Computed values

| formula | space group | functional | result |
|---|---|---|---|
| antifluorite Rb<sub>2</sub>O | - | r2SCAN+U+rVV10 | unit cell volume 299.6 Å³; number of formula units Z 4; volume per atom 24.97 Å³ |
| tetragonal CoRh<sub>5</sub>Zn<sub>4</sub> | P4/mmm, No. 123 | r2SCAN meta-GGA | cell volume V (Z = 1) 132.6 Å³ |
| FeNi2Au | R-3m | DFT (PBEsol) | volume of the unit cell (hexagonal axes) 151.0 Å³; number of atoms in the cell 12 |
| ZrSi2-type TiGe<sub>2</sub> | - | r2SCAN meta-GGA | cell volume 193.2 Å³; number of atoms in the cell 12 |